Simulation summary

- LaGa2Al2 (P4/nmm, no. 129): r²SCAN permittivity at 633 nm (ε1) -3.6, permittivity at 633 nm (ε2) 27
- NbRhPd2 (P4/mmm): r²SCAN permittivity at 633 nm (ε1) 10, permittivity at 633 nm (ε2) 49
- LaYNi2 (Amm2, no. 38): r²SCAN permittivity at 633 nm (ε1) 0.88, permittivity at 633 nm (ε2) 20
- Sn2AsTe (R-3m, no. 166): r2SCAN+rVV10 permittivity at 633 nm (ε1) -26, permittivity at 633 nm (ε2) 39